First-principles data

According to the study of a defect (r²SCAN, against HSE06's band edges), Cuᵢ in Bi₁₂SnO₂₀ (I23) has a ΔHf of the defect at EF = E_VBM + Eg/2 in its most favorable growth limit of 1.05 eV and an interstitial incorporation energy of copper from its elemental phase, with the Fermi level at the centre of the band gap of 1.05 eV.

According to the study of a defect (r²SCAN+rVV10, against HSE06's band edges), Feᵢ in zincblende MgTe has a ΔHf of the defect at EF = E_VBM + Eg/2 in its most favorable growth limit of 2.24 eV and an interstitial E_f at EF = Eg/2 (elemental chemical potential) of 2.24 eV.